Na2ZnGeS4 (Pc) / DD-RSH-CAM with spin-orbit coupling / calculated DD-RSH-CAM direct–fundamental gap difference E<sub>g</sub>,dir − E<sub>g</sub>: 0.00 eV
Na<sub>2</sub>PdCl<sub>6</sub> (R-3, #148) / DD-RSH-CAM with spin-orbit coupling / calculated DD-RSH-CAM direct–fundamental gap difference E<sub>g</sub>,dir − E<sub>g</sub>: 0.29 eV
Sr<sub>2</sub>PI (R-3m, #166) / DD-RSH-CAM with spin-orbit coupling / calculated DD-RSH-CAM direct–fundamental gap difference E<sub>g</sub>,dir − E<sub>g</sub>: 0.14 eV
Ca<sub>3</sub>SbN (Pm-3m, #221) / DD-RSH-CAM with spin-orbit coupling / calculated DD-RSH-CAM direct–fundamental gap difference E<sub>g</sub>,dir − E<sub>g</sub>: 0.00 eV